An oxygen interstitial (O_i) in schafarzikite-type zinc antimonite (growth conditions giving the lowest defect formation energy) was studied in r²SCAN with HSE06 band edges (remark: further charges may be stable), where its defect formation energy of the +2 charge state for E_F at the valence band edge equals -0.40 eV, its defect formation energy of the +1 charge state for E_F at the valence band edge equals 0.98 eV, its defect formation energy of the 0 charge state for E_F at the valence band edge equals 1.88 eV and its defect formation energy of the -2 charge state for E_F at the valence band edge equals 6.19 eV.

Within r²SCAN with HSE06 band edges, antisite sulfur on the tellurium sublattice (S_Te) in Cu2CdSiTe2S2 (space group Fmm2) (growth conditions giving the lowest defect formation energy) is found to have a defect formation energy of the 0 charge state for E_F at the valence band edge of 0.01 eV.

Within r²SCAN with HSE06 band edges, an indium vacancy defect (Vac_In) in ordered In0.25Ga0.75N (space group P3m1) (in equilibrium with the host's decomposition products) (remark: further charges may be stable) is found to have a defect formation energy of the -3 charge state for E_F at the valence band edge of 10.48 eV.

A hydrogen interstitial (H_i) in Bi10Mo3O24 (space group C2) (growth conditions giving the lowest defect formation energy) was studied in r²SCAN with HSE06 band edges, where its defect formation energy of the +1 charge state for E_F at the valence band edge equals -1.89 eV, its defect formation energy of the 0 charge state for E_F at the valence band edge equals 0.83 eV and its defect formation energy of the -1 charge state for E_F at the valence band edge equals 4.17 eV.